First-principles data

Y<sub>2</sub>Ge<sub>2</sub>Bi (P4/mbm) | DFT-r2SCAN | volume-normalised absorption cross-section of a small spherical particle in water over 400–700 nm: 15 μm²/μm³ | volume-normalised absorption cross-section of a small spherical particle in water over 700–1350 nm: 6.3 μm²/μm³